CsF3Tl [Fm-3m, cubic] by r2SCAN+rVV10 => net moment 0.00 μB per formula unit
O8Pu3 [Cmcm, orthorhombic] by r²SCAN => net moment 8.00 μB per formula unit
AsO47Zr24 [P1, triclinic] by GGA-PBEsol => net moment 0.00 μB per formula unit
FeAl2O4 [Fd-3m] by optB88-vdW (remark: in its own antiferromagnetic order) => net moment 0.00 μB per formula unit
CrF6Pb [R-3m, rhombohedral] by PBEsol+SOC (remark: another spin order may be lower) => net moment 2.00 μB per formula unit
CuInSSe [I2_12_12_1, orthorhombic] by HSE => net moment 0.00 μB per formula unit
wüstite (ferrous oxide) by vdW-DF3-opt2 (remark: in its own antiferromagnetic order) => net moment 0.00 μB per formula unit
BiMg2Pd5 [Pbam, orthorhombic] by r²SCAN => net moment 0.00 μB per formula unit
cadmium orthostannate (Cd2SnO4) [Pbam, orthorhombic] by r²SCAN => net moment 0.00 μB per formula unit
RbK3Np2Te6 [C2/m] by r2SCAN+rVV10 => net moment 0.00 μB per formula unit
AgCuH4Li2 [I-42m, tetragonal] by HSE => net moment 0.00 μB per formula unit
HgMg2Te3 [P6_1, hexagonal] by r²SCAN => net moment 0.00 μB per formula unit
orthorhombic silver(I) sulfate [Fddd, orthorhombic] by r2SCAN+D4 => net moment 0.00 μB per formula unit
Cr2P [Fm-3m] by HSE (remark: another spin order may be lower) => net moment 6.92 μB per formula unit
delafossite BCuO2 by r2SCANh => net moment 0.00 μB per formula unit
La7Mg2N8 [P-3m1, trigonal] by r²SCAN => net moment 0.00 μB per formula unit
AlNa3P2 [Ibam, orthorhombic] by HSE06+D3 => net moment 0.00 μB per formula unit
La7MgMn4Fe3O24 [R3] by HSE => net moment 0.00 μB per formula unit
L-antimony(III) oxide fluoride by r2SCAN+D4 => net moment 0.00 μB per formula unit
Mg3VO4 [P4/mmm] by r2SCAN+U => net moment 0.00 μB per formula unit
O4Ra2Si [P3m1, trigonal] by r²SCAN => net moment 0.00 μB per formula unit
Ta2Te2O11 [C2/c] by HSE => net moment 0.00 μB per formula unit
C2NbTi [R-3m, rhombohedral] by r²SCAN => net moment 0.00 μB per formula unit
CdMnSe2 [P-4m2, tetragonal] by r2SCAN+rVV10 => net moment 0.00 μB per formula unit